Calculated properties

Compound & Symmetry & Theory & Result \\
\hline
BiInTe (bismuth indium telluride) & #11 & r²SCAN+rVV10 & conventional cell volume (Z = 2) 203.5 Å³ \\
V4MoMn5 intermetallic & #123 & PET-OMat-S (machine-learned potential) & cell volume V 121.5 Å³; number of formula units Z 1; volume per atom 12.15 Å³ \\
PdCu2Ag & P4/mmm & r2SCAN & conventional cell volume 55.21 Å³; number of atoms in the cell 4 \\
RuAl intermetallic & #6 & LDA & unit cell volume 107.0 Å³; number of atoms in the cell 8 \\
PbMg3Cd4Zn8Se16 & P-4m2 & HSEsol & unit-cell volume (Z = 1) 806.7 Å³ \\
La3PdPt3Ga4 intermetallic & #44 & HSE06 & volume of the conventional unit cell (22 atoms) 470.6 Å³ \\
wurtzite InN & - & PBE0 & cell volume 61.86 Å³; number of atoms in the cell 4 \\
YNi2Si2 & I4/mmm & PBEsol & cell volume V (10 atoms) 145.6 Å³ \\
rutile SnO2 & #136 & PW91 & cell volume V 75.52 Å³; number of atoms in the cell 6; volume per atom 12.59 Å³ \\
Mg3Au intermetallic & #165 & r2SCAN & cell volume V (Z = 6) 477.4 Å³; volume per atom 19.89 Å³ \\
monoclinic AlNbO4 & - & r2SCAN & cell volume V (Z = 4) 282.2 Å³ \\
InHfSb (indium hafnium antimonide) & #129 & PBEsol & unit-cell volume (6 atoms) 141.3 Å³; volume per atom 23.55 Å³ \\
In5IBr4 & #12 & r²SCAN+rVV10 & conventional cell volume 669.0 Å³; number of formula units Z 2 \\
zinc-blende GaAs & #216 & revPBE & cell volume V 193.9 Å³; number of atoms in the cell 8 \\
AgIn2 intermetallic & #140 & rev-vdW-DF2 & unit cell volume (12 atoms) 302.2 Å³; volume per atom 25.18 Å³ \\
TaFeAs4 & Cm & PBE & volume of the unit cell 204.0 Å³; number of formula units Z 2 \\
EuMg2Ge2 & P4/mmm & r2SCAN & unit cell volume 111.8 Å³; number of atoms in the cell 5 \\
LaCr12 intermetallic & #139 & PET-OMat-S (machine-learned potential) & volume of the unit cell (Z = 2) 348.8 Å³ \\
SrMg5P4 (strontium magnesium phosphide) & #164 & PBEsol & volume of the unit cell 209.5 Å³; number of atoms in the cell 10 \\
NaCo4Sb12 & Im-3 & PBEsol & unit-cell volume 739.7 Å³; number of formula units Z 2 \\
Na2FeO4 & Cmcm & r²SCAN+U & unit cell volume (28 atoms) 374.6 Å³; volume per atom 13.38 Å³ \\
BiSbTe3 & #10 & vdW-DF-cx & volume of the unit cell (10 atoms) 335.3 Å³; volume per atom 33.53 Å³ \\
TaLiS2 (tantalum lithium sulfide) & #194 & PBE & unit cell volume (8 atoms) 150.6 Å³ \\
TlI (thallium iodide) & #63 & PET-OMAD-S (machine-learned potential) & cell volume (8 atoms) 294.7 Å³; volume per atom 36.84 Å³ \\
tetragonal CsAuBr3 perovskite & #139 & r2SCAN & cell volume V (Z = 4) 697.3 Å³ \\
YNiZn4 intermetallic & #187 & r2SCAN & unit cell volume (Z = 1) 94.50 Å³ \\
Ru2Si (ruthenium silicide) & #225 & r²SCAN-L & volume of the conventional unit cell 177.3 Å³; number of formula units Z 4 \\
ZrSF2 & P4/mmm & AM05 & unit cell volume (Z = 1) 84.97 Å³ \\
Ca2NpPuP4 (calcium neptunium plutonium phosphide) & #10 & r2SCAN & conventional cell volume 191.9 Å³; number of formula units Z 1; volume per atom 23.99 Å³ \\
dhcp Al & - & PBEsol & unit cell volume (4 atoms) 64.98 Å³; volume per atom 16.24 Å³ \\
monoclinic WO3 & P21/c & r2SCAN & unit-cell volume 432.1 Å³; number of atoms in the cell 32; volume per atom 13.50 Å³ \\
Sr6MgFe2WO14 & #85 & r2SCAN & unit-cell volume (48 atoms) 614.9 Å³ \\